First-principles data

C7H7ClCoN2O4 in #15 was studied in r2SCAN+rVV10, where its D_calc equals 2.08 g/cc.

Within DFT-HSE06, the Te_Hg defect in Mg3HgTe4 in #215 (remark: further charges may be stable) is found to have a (+2/+1) charge transition level above the VBM of 0.43 eV, a (+2/+1) charge transition level below the CBM of 1.56 eV, a (+1/0) charge transition level above the VBM of 0.66 eV, a donor ionization energy (+1/0) of 1.32 eV, a (0/-2) charge transition level above the VBM of 1.76 eV and a (0/-2) charge transition level below the CBM of 0.23 eV.

C(0001) (P63/mmc) on top of PbI2(0001) (P63mc) [4H polytype] was studied in r2SCAN+rVV10 with HSE06 band edges (remark: this method failed a lab check: a barrier's change between two metals on one substrate), where its p-type SBH equals 1.77 eV.

C20H44N4NiO4P2S4 in #2 was studied in r2SCAN+rVV10 shifted to the HSE06 gap, where its principal refractive index at 589 nm (axis inclined 33° to c) equals 1.56, its index of refraction at 589 nm along a principal axis tilted 45° from b equals 1.66 and its index of refraction at 589 nm along a principal axis tilted 46° from b equals 1.72.

NaHgPO4 in Cmcm was studied in DFT-HSE06, where its calculated smallest valence-to-conduction band separation at the same k-point equals 3.63 eV, its calculated band gap with SOC equals 3.27 eV and its calculated smallest direct gap including spin–orbit coupling (SOC) equals 3.64 eV.

Within r2SCAN+rVV10, B2S3 in P3121 is found to have a reciprocal of the direction-averaged inverse hole effective mass of 2.263 m_0.

MgSc2Te4 in #12 was studied in r2SCAN+rVV10, where its D_calc equals 5.16 g/cc and its cohesive energy per atom equals 4.22 eV atom⁻¹.

Within DFT-HSE06, MgZn5S4Te2 in #8 is found to have a calculated energy gap of 2.0 eV.

HfNi2B2 in #139 was studied in DFT-r2SCAN, where its bare intraband plasma frequency ħω_p equals 4.95 eV, its lowest bare plasma energy over all polarisations equals 3.87 eV, its lowest bulk plasmon energy equals 20.45 eV, its −ε_1/ε_2 at 633 nm equals 0.35, its percentage of solar radiation absorbed by an opaque slab equals 36 % and its fraction of daylight transmitted by a 10-nm-thick film equals 29 %.

SrMg2Cu2 in #139 was studied in DFT-r2SCAN, where its V/N equals 22 Å³/atom.

Within DFT-HSE06, Cr3Ga in #123 is found to have a calculated energy gap of 0.0 eV.

Within DFT-r2SCAN, Y2CoAuAl4 in #38 is found to have an ω_p of 3.60 eV, an RMS Fermi velocity of 4.87 ×10⁵ m/s, an interconnect figure of merit ρλ of 19.9 ×10⁻¹⁶ Ω m², an ω_p,min of 2.43 eV, a largest intraband plasma frequency of 4.57 eV and a resistivity scaling figure of merit ρλ for the best axis of 12.5 ×10⁻¹⁶ Ω m².

Within DFT-r2SCAN, Cs2NaInF6 in #225 (T = 300 K) is found to have a percentage ratio of third-order to harmonic forces under classical thermal sampling of 27, a four-phonon share of heat-carrying phonon scattering in per cent of 13 and a coherence contribution to lattice thermal conductivity in percent of 12.

Within PET-OMat-S (machine-learned potential), the V_Cd^0 defect (site 4 of 4) in Cd4Zn4S7Te in #6 (32-atom host supercell, chemical potentials taken from the elemental phases) is found to have a formation energy E_f of 2.9 eV.

Within r2SCAN+rVV10, InMo6Te6 in #12 is found to have an E_F-referenced center of mass of the occupied Te 5s partial DOS of -11.24 eV, a n(Te 5p) per atom summed over filled states of 4.3 and an E_F-referenced center of mass of the occupied Te 5p partial DOS of -2.81 eV.

Within DFT-HSE06, Cs3BaMn2Br9 in #164 is found to have a calculated energy gap of 4.9 eV.

Within r2SCAN with HSE06's shift, amorphous 56.2La2O3·43.8SiO2 (remark: a learned potential made the glass) is found to have a calculated optical band gap E_g from the Tauc plot of 5.485 eV and a n(633 nm) of 1.940.

Pd6CuIn5 in #71 was studied in DFT-r2SCAN, where its electric field gradient V_zz at Cu equals 0.35 ×10²¹ V/m², its EFG asymmetry parameter η at the Cu site equals 0.18, its magnitude of the Cu quadrupole coupling constant equals 1.84 MHz and its frequency of the uppermost Cu NQR line equals 0.927 MHz.

Sr2Pt7AlAs3 in #119 was studied in DFT-r2SCAN, where its magnitude of the Al quadrupole coupling constant equals 1.67 MHz and its frequency of the uppermost Al NQR line equals 0.500 MHz.

Mg5Au in #189 was studied in DFT-r2SCAN, where its ω_p equals 5.64 eV, its RMS Fermi velocity equals 9.58 ×10⁵ m/s, its interconnect figure of merit ρλ equals 15.6 ×10⁻¹⁶ Ω m², its ω_p,min equals 5.16 eV, its largest intraband plasma frequency equals 6.49 eV and its resistivity scaling figure of merit ρλ for the best axis equals 12.6 ×10⁻¹⁶ Ω m².

Zr4Ir2N in Fd-3m was studied in DFT-r2SCAN, where its average Bader charge of Zr equals 1.63 e, its average Bader charge of Ir equals -2.31 e and its average Bader charge of N equals -1.89 e.

Ba4HfTi3O12 in #107 was studied in DFT-r2SCAN, where its electron band mass equals 0.75 m_0.

KSrAsO4 in #19 was studied in DFT-r2SCAN, where its electric field gradient V_zz at K equals 1.34 ×10²¹ V/m², its EFG asymmetry parameter η at the K site equals 0.84, its magnitude of the K quadrupole coupling constant equals 1.96 MHz, its frequency of the uppermost K NQR line equals 1.09 MHz, its electric field gradient V_zz at Sr equals 3.85 ×10²¹ V/m² and its EFG asymmetry parameter η at the Sr site equals 0.62.

CaInSn in #14 was studied in DFT-r2SCAN, where its real part of the dielectric function at 633 nm equals 8.8 and its imaginary part of the relative permittivity at 633 nm equals 33.

Within DFT-r2SCAN, AgRu(SO4)2 in #12 (T = 300 K) is found to have a percentage ratio of third-order to harmonic forces under classical thermal sampling of 14.

Er in contact with BAs(001) was studied in DFT-r2SCAN, where its interfacial energy γ equals -1.57 J/m2.

Sn2Ge3 in #5 was studied in optPBE-vdW, where its density of states within about 0.4 eV of the Fermi energy equals 0.061 states/eV per atom.

Within r2SCAN+rVV10, Co(0001) on top of scheelite-type SrMoO4(112) (remark: this method failed a lab check: a work of adhesion's change between two substrates) is found to have a work of separation of 0.89 J/m2, a W_ad (capped at 2γ_metal) of 0.89 J/m2 and an equilibrium contact angle of 131 degrees.

Within r2SCAN+rVV10, C20H32CoN6O12 in #2 is found to have a conduction-band effective mass at 4° to the b direction of 1.9 m_0, an effective electron mass at 9° to the a* axis of 9.9 m_0 and a m_e* at 8° from c of 22 m_0.

Within r2SCAN+U shifted to the HSE06 gap, Rb4U3Si4O17 in #12 is found to have a calculated absorption onset energy minus bandgap of 0.28 eV, a direct-transition absorption onset at α = 10 × 10⁴ cm⁻¹ of 2.82 eV, an α at 589 nm (direct transitions only) of 0.00 per μm and a photovoltaic efficiency limit of a 0.5 μm film from direct optical transitions of 4.8 %.

Gd2Tl3Sn3(112) surface in #47 was studied in DFT-r2SCAN (remark: on (112), next to Gd, Sn and Tl), where its r2SCAN dissociative adsorption energy of H2 (adjacent fragments) equals 0.54 eV.

Mo3W3Si2 in #155 (ε_biax = -1% in the (0001) plane) was studied in DFT-HSE06 (remark: doubtful), where its density of states within about 0.2 eV of the Fermi energy equals 0.318 states/eV per atom.